tetragonal Zn2Mg6Y (space group P4/mmm, tetragonal) was studied in DFT (r2SCAN), where its 4d-projected electron count per Y site in the occupied bands equals 2.7, its barycentre of the filled part of the Y 4d band referenced to the Fermi energy equals -1.47 eV, its 3d-projected electron count per Zn site in the occupied bands equals 10 and its barycentre of the filled part of the Zn 3d band referenced to the Fermi energy equals -7.40 eV.

Within DFT (r2SCAN), monoclinic CmIrO4 (space group P21/c, monoclinic) is found to have a Cm 6d PDOS per atom integrated over occupied states of 1.1, a band center ε_6d − EF of occupied Cm states of -4.22 eV, a Cm 5f PDOS per atom integrated over occupied states of 7.1, a band center ε_5f − EF of occupied Cm states of -1.65 eV, a 5d-projected electron count per Ir site in the occupied bands of 6.4 and a barycentre of the filled part of the Ir 5d band referenced to the Fermi energy of -4.20 eV.

Within DFT (r2SCAN), monoclinic SnAu6Y (space group C2/m, monoclinic) is found to have a 5p-projected electron count per Sn site in the occupied bands of 2.9 and a barycentre of the filled part of the Sn 5p band referenced to the Fermi energy of -4.16 eV.

trigonal silver hexacyanoferrate(III) (space group P-31m, trigonal) was studied in DFT (r2SCAN), where its 4d-projected electron count per Ag site in the occupied bands equals 9.7, its Ag 4d-band center vs. VBM (occupied states) equals -2.36 eV, its 3d-projected electron count per Fe site in the occupied bands equals 6.6, its Fe 3d-band center vs. VBM (occupied states) equals -2.41 eV, its 2p-projected electron count per C site in the occupied bands equals 2.4 and its C 2p-band center vs. VBM (occupied states) equals -3.64 eV.

tetragonal Fe2La3Si2N3 (space group I4/mmm, tetragonal) was studied in DFT (r2SCAN), where its 3p-projected electron count per Si site in the occupied bands equals 2.6, its barycentre of the filled part of the Si 3p band referenced to the Fermi energy equals -3.61 eV, its 2p-projected electron count per N site in the occupied bands equals 4.0 and its barycentre of the filled part of the N 2p band referenced to the Fermi energy equals -3.09 eV.

orthorhombic AlGaLa (space group Pnma, orthorhombic) was studied in DFT (r2SCAN), where its 4p-projected electron count per Ga site in the occupied bands equals 2.2, its barycentre of the filled part of the Ga 4p band referenced to the Fermi energy equals -2.41 eV, its 3p-projected electron count per Al site in the occupied bands equals 1.9 and its barycentre of the filled part of the Al 3p band referenced to the Fermi energy equals -2.85 eV.

Within r2SCAN+rVV10, orthorhombic Bi4Pd3Sr2 (space group Fmmm, orthorhombic) is found to have a 4d-projected electron count per Pd site in the occupied bands of 9.4, a barycentre of the filled part of the Pd 4d band referenced to the Fermi energy of -3.09 eV, a 6s-projected electron count per Bi site in the occupied bands of 1.8, a barycentre of the filled part of the Bi 6s band referenced to the Fermi energy of -11.14 eV, a 6p-projected electron count per Bi site in the occupied bands of 3.6 and a barycentre of the filled part of the Bi 6p band referenced to the Fermi energy of -2.87 eV.

orthorhombic AgK2CsS2 (space group Pnnm, orthorhombic) was studied in r2SCAN+rVV10, where its 3p-projected electron count per S site in the occupied bands equals 5.3 and its S 3p-band center vs. VBM (occupied states) equals -0.96 eV.

Within r2SCAN+rVV10, hexagonal Ta6O19Te2 (space group P63/m, hexagonal) is found to have a 2p-projected electron count per O site in the occupied bands of 4.9 and an O 2p-band center vs. VBM (occupied states) of -2.64 eV.

K2NaTaTe4 (space group I-42m) was studied in r2SCAN+rVV10, where its 3p-projected electron count per K site in the occupied bands equals 6.0, its K 3p-band center vs. VBM (occupied states) equals -13.95 eV, its 5d-projected electron count per Ta site in the occupied bands equals 3.7, its Ta 5d-band center vs. VBM (occupied states) equals -2.10 eV, its 5s-projected electron count per Te site in the occupied bands equals 1.8 and its Te 5s-band center vs. VBM (occupied states) equals -10.18 eV.

monoclinic Sr4LaO10B3 (space group Cm, monoclinic) was studied in DFT (r2SCAN), where its 5d-projected electron count per La site in the occupied bands equals 1.1, its La 5d-band center vs. VBM (occupied states) equals -2.00 eV, its 4f-projected electron count per La site in the occupied bands equals 0.2, its La 4f-band center vs. VBM (occupied states) equals -1.03 eV, its 2p-projected electron count per B site in the occupied bands equals 1.0 and its B 2p-band center vs. VBM (occupied states) equals -3.92 eV.

Within r2SCAN+rVV10, monoclinic USb2O6 (space group C2/m, monoclinic) is found to have a 6d-projected electron count per U site in the occupied bands of 1.6, a U 6d-band center vs. VBM (occupied states) of -4.31 eV, a 5f-projected electron count per U site in the occupied bands of 2.5, a U 5f-band center vs. VBM (occupied states) of -2.72 eV, a 5s-projected electron count per Sb site in the occupied bands of 1.5 and a Sb 5s-band center vs. VBM (occupied states) of -6.32 eV.